According to r²SCAN+D4, BiSb3Te6 (R-3m) has an exfoliation energy of 16.3 meV Å⁻².
According to r²SCAN+D4, Nb3Ta2O11Cl2 (Amm2) has an exfoliation energy of 8.6 meV Å⁻².
According to r²SCAN+rVV10, Te2Se (Pnnm) has an exfoliation energy of 20.7 meV Å⁻², an E_exfoliation of 138 meV/atom and an exfoliation energy for a more favorable stacking order of 25.6 meV Å⁻².
At the r²SCAN+rVV10 level, 4Hc-TaSe2 (P63mc) shows an exfoliation energy of 22.7 meV Å⁻² and an E_exf (no vdW term) of 4.77 meV Å⁻².
At the r²SCAN+rVV10 level, Ca2HgBr6 (C2/m) shows an exfoliation energy of 10.9 meV Å⁻², an E_exfoliation of 54 meV/atom and a monolayer E_vac − E_VBM of 7.48 eV.
According to r²SCAN+rVV10, IrPbAg2Br8 (P2/m) has an exfoliation energy of 15.2 meV Å⁻², an E_exfoliation of 72 meV/atom, a monolayer DOS at E_F of 0.64 per eV per atom, a single-layer work function Φ of 6.39 eV and a net moment μ_net of the free-standing layer of 0.69 μB per formula unit.
According to r²SCAN+D4, Nb3Te2 (I4/mmm) has an exfoliation energy of 22.4 meV Å⁻² and an E_exf (no vdW term) of 7.97 meV Å⁻².
At the r²SCAN+rVV10 level, VSe5 (Cmcm) shows an exfoliation energy of 17.4 meV Å⁻².
According to r²SCAN+rVV10, ZnS2 (P63/mmc) has an exfoliation energy of 27.1 meV Å⁻², an ionisation energy of a free-standing layer of 5.03 eV, a 2D magnetization M_2D of a freestanding layer of 0 μB per nm², a computed difference between the minimum direct gap and the fundamental band gap of the freestanding monolayer of 0.00 eV and a computed bulk-to-monolayer band-gap widening of 0.88 eV.
At the r²SCAN+rVV10 level, Au3CuBa8 (R-3m) shows an exfoliation energy of 29.7 meV Å⁻², an E_exfoliation of 190 meV/atom, a monolayer DOS at E_F of 0.59 per eV per atom, a single-layer work function Φ of 2.63 eV and an out-of-plane distance between a layer's outermost nuclei of 3.43 Å.
At the r²SCAN+rVV10 level, PdNi2Se6 (C2/m) shows an exfoliation energy of 29.2 meV Å⁻², an E_exfoliation of 110 meV/atom, an exfoliation energy for a more favorable stacking order of 29.6 meV Å⁻² and a monolayer E_vac − E_VBM of 5.31 eV.
At the r²SCAN+rVV10 level, RhCo2La6 (P-31m) shows an exfoliation energy of 52.8 meV Å⁻², an E_exfoliation of 253 meV/atom, an exfoliation energy for a more favorable stacking order of 58.4 meV Å⁻², a monolayer DOS at E_F of 0.87 per eV per atom and a single-layer work function Φ of 2.69 eV.